Computed values

Formula & Symmetry & Method & Result \\
\hline
Zr2Pd2InAs & I-42d & PET-OMAD-S (machine-learned potential) & cell volume V (Z = 4) 477.4 Å³ \\
MgZnO2 & Pmmn & r2SCAN & conventional cell volume 76.24 Å³; number of formula units Z 2; volume per atom 9.530 Å³ \\
TaMoRuCoRh4 & Amm2 & r2SCAN & volume of the unit cell (Z = 2) 220.8 Å³ \\
Er2Al & Pnma & r2SCAN & conventional cell volume (Z = 4) 303.8 Å³; volume per atom 25.32 Å³ \\
AuCu3-type UGe3 & - & r2SCAN & cell volume (4 atoms) 75.88 Å³; volume per atom 18.97 Å³ \\
BeS & P4/nmm & rVV10 & unit cell volume 64.30 Å³; number of formula units Z 2 \\
TiNbGa2As2 & P4mm & TM & unit cell volume (Z = 1) 99.25 Å³ \\
Hf3CBi & Cmcm & r2SCAN & volume of the conventional unit cell 376.2 Å³; number of formula units Z 4; volume per atom 18.81 Å³ \\
In5Ga2P5As2 & R3m & PBEsol & unit cell volume (hexagonal axes) 1034 Å³; number of formula units Z 3; volume per atom 24.62 Å³ \\
LaSbO4 & C2/c & PBEsol & unit cell volume (Z = 4) 331.3 Å³ \\
Zr2Cu2GeSiSb2 & P-4m2 & PET-OMat-S (machine-learned potential) & cell volume 148.9 Å³; number of atoms in the cell 8 \\
BaCaSi4 & I-4m2 & PET-OMat-S (machine-learned potential) & unit cell volume 281.3 Å³; number of formula units Z 2; volume per atom 23.44 Å³ \\
Hf5SiN8 & R-3m & MACE-MPA-0+D3(BJ) (machine-learned potential) & volume of the conventional unit cell (hexagonal axes) 510.2 Å³; number of atoms in the cell 42 \\
Pb2SrCaTe4 & P2/m & PET-MAD-S 1.6 (machine-learned potential) & conventional cell volume 279.6 Å³; number of formula units Z 1 \\
ZrTi2CrC4 & C2/m & PBEsol & unit cell volume 163.5 Å³; number of formula units Z 2 \\
MoNi & Pmma & r2SCAN & volume of the conventional unit cell (Z = 2) 51.50 Å³ \\
NbWB2 & Amm2 & r2SCAN & unit-cell volume (Z = 2) 86.60 Å³ \\
KNa2Np3Se6 & C2/m & r2SCAN+rVV10 & unit cell volume (Z = 2) 674.2 Å³ \\
TiOF & P21/c & r2SCAN+D4 & unit-cell volume 136.8 Å³; number of formula units Z 4 \\
Ga2SbBi & I-42d & PBE & unit cell volume (Z = 4) 505.5 Å³; volume per atom 31.59 Å³ \\
MgGa2HfO6 & R3 & r2SCAN & volume of the unit cell (hexagonal axes) 314.5 Å³; number of atoms in the cell 30 \\
NbTi3O8 & C2/m & MACE-MPA-0 (machine-learned potential) & unit cell volume 267.9 Å³; number of formula units Z 2 \\
AgAlSTe & Cc & PET-MAD-S 1.6 (machine-learned potential) & unit cell volume (16 atoms) 409.4 Å³; volume per atom 25.59 Å³ \\
WNb3Si3Ge & Pm & PBEsol & cell volume V (Z = 1) 125.2 Å³; volume per atom 15.65 Å³ \\